Computed values

SCAN predicts that TiSiC2 (P63mc) has a cell volume V of 93.22 Å³ and a number of atoms in the cell of 8. DFT (r2SCAN) predicts that SrCa2Ga4 (No. 71) has a volume of the unit cell of 365.8 Å³, a number of formula units Z of 2 and a volume per atom of 26.13 Å³. DFT (LDA) predicts that Ge2STe (No. 11) has a unit-cell volume of 181.4 Å³, a number of formula units Z of 2 and a volume per atom of 22.68 Å³. DFT-PBEsol predicts that La3BiIn4O12 (No. 6) has a cell volume V of 277.7 Å³ and a number of formula units Z of 1. SOGGA11 predicts that Hg2Pb2SSe3 (P3m1) has a unit cell volume of 293.0 Å³ and a number of formula units Z of 1. DFT-PBEsol gives MgZn3Te4 (No. 115) a volume of the conventional unit cell of 234.0 Å³ and a number of atoms in the cell of 8. SevenNet-0 (machine-learned potential) gives Ca2SbF (No. 123) a unit cell volume (Z = 1) of 101.9 Å³. DFT (r2SCAN) predicts that NiBi3 (Pnma) has a unit cell volume (16 atoms) of 440.6 Å³. r2SCAN+D3(BJ)-ATM gives InB4As5 (Imm2) a volume of the conventional unit cell of 317.6 Å³, a number of atoms in the cell of 20 and a volume per atom of 15.88 Å³. r2SCAN+D3(BJ) gives W3S5Te (No. 8) a volume of the conventional unit cell (18 atoms) of 349.9 Å³. PET-MAD-S 1.6+D3(BJ) (machine-learned potential) gives Cd3Hg2S3Se2 (R3m) a cell volume V (hexagonal axes) of 798.2 Å³ and a number of formula units Z of 3. EAM (force field) predicts that Ta2WMo (No. 99) has a conventional cell volume (4 atoms) of 67.06 Å³ and a volume per atom of 16.76 Å³.